formula & space group & method & remark & magnetic moment per formula unit [μB] \\
\hline
LaYCu₂O₂Se₂ & P4mm & r²SCAN & - & 0.00 \\
Ta₃Mo₂B₂ & Cmmm & r²SCAN & - & 0.00 \\
Ta₅Ge₃B & P6₃/mcm & r²SCAN & - & 0.00 \\
NiCO3 & R-3c & GGA-PBEsol & not the ground state & 2.0 \\
Ba₂UNiO₆ & Fm3̄m & PBEsol+U & - & 2.0 \\
MnPdNi₆ & P4/mmm & GGA-PBEsol & another spin order may be lower & 6.58 \\
LiSr₃OsO₆ & R3̄c & r²SCAN & - & 0.00 \\
MgMn₃OTe₃ & C2 & r²SCAN & - & 0.00 \\
Ba₂CaBiO₆ & R3̄ & r²SCAN & - & 1.0 \\
Ag₂InF₆ & P4₂/mnm & r²SCAN & - & 1.00 \\
KMgHg₆ & P4/mmm & r²SCAN & - & 0.00 \\
Rb3U2ZrSe6 & C2/m & r2SCAN+rVV10 & - & 0.00 \\
TiTaO4 & P-4m2 & GGA-PBEsol & another spin order may be lower & 0.89 \\
VSe₂ & C2/m & r2SCAN+rVV10 & - & 1.12 \\
Ni2PtSi6 & C2/c & r²SCAN & - & 0.00 \\
Na2Tl2CoF6 & C2/m & r2SCAN+U & - & 3.00 \\